{"compound": "CCoN2", "space_group": "P63/mmc, #194", "method": "LDA", "unit cell volume (Z = 2) [Å³]": 66.49}